Simulation summary

Q: What does r²SCAN+rVV10 give for Cs₈AuI₄Cl₃ in #166?
A: The energy above the ground-state hull is 58 meV/atom, the E_coh is 3.00 eV/atom, the density is 3.98 g/cc and the DFT+SOC formation energy is -1.747 eV/atom.

Q: What does DFT (r2SCAN) give for Ti2Ir in I4/mmm?
A: The N(E) within ~0.2 eV of E_F is 0.388 states/eV per atom, the average Fermi velocity is 4.753 10⁵ m/s, the polarization-averaged intraband plasma energy is 4.002 eV, the intraband plasma frequency ω_p (E ∥ ab) is 4.349 eV, the Drude plasma energy ħω_p along the c axis is 3.196 eV and the ρ × λ (directional average) is 15.19 10⁻¹⁶ Ω m².